First-principles data

r²SCAN gives K2Li(NH2)3 [#84] a K RMS displacement per axis at 298 K of 0.157 angstrom, a Li RMS displacement per axis at 298 K of 0.150 angstrom, a N RMS displacement per axis at 298 K of 0.157 angstrom and a H RMS displacement per axis at 298 K of 0.249 angstrom.
r2SCAN with HSE06 band edges gives Ta on the Y site (Ta_{Y}) in double perovskite strontium yttrium tantalate (remark: further charges may be stable) a ZPL (h⁺ capture at q = +1) of 4.50 eV, a dFC (hole capture, initial charge state +1) of 0.97 eV, a mean phonon energy of the q → q + 1 hole-capture transition with q = +1 of 78 meV, a lower bound on the HR factor for hole capture at charge +1 of 12.5, a classical activation barrier to radiationless hole capture at a centre of charge +1 of 3.23 eV and a luminescence band maximum for radiative capture of a hole by the defect with charge +1 of 3.53 eV.
r²SCAN gives Y3Rh2 [#127] a mean Bader atomic volume of yttrium of 18.1 Å³ and a mean Bader atomic volume of rhodium of 29.9 Å³.
GGA-PBEsol predicts that ordered Ga0.75Al0.25P0.25As0.75 [#25] ((001) in-plane biaxial strain of +1.5%) (remark: doubtful) has an average electronic part of the relative permittivity of 12.19 and a direction-averaged n(0) of 3.492.
r²SCAN predicts that Mo4Al3 [#139] has a ρ × λ (worst axis) of 49.6 ×10⁻¹⁶ Ω m² and a spin polarization P of the electric current of 14 %.
r²SCAN predicts that Hf3Nb2B6 [Cmmm] (remark: metallic, and in good metals electrons carry most of the heat) has a Pugh's ratio B/G of 1.19, a longitudinal acoustic velocity of 7.03 km/s, a S-wave velocity VS of 4.43 km/s, a Debye sound velocity vD of 4.87 km/s, a characteristic Debye temperature Θ of 642 K and a minimum lattice thermal conductivity of 1.7 W/(m·K).
r²SCAN gives HfPt7Si2 [#139] a density of electronic states at εF of 0.22 per eV per atom.
r²SCAN gives K3TeO4F [P-43m] a formation energy relative to the convex hull of 49 meV atom⁻¹, an atomization energy per atom of 3.71 eV atom⁻¹, a theoretical density of 3.00 g/cc and a SOC-corrected formation energy of -1.807 eV atom⁻¹.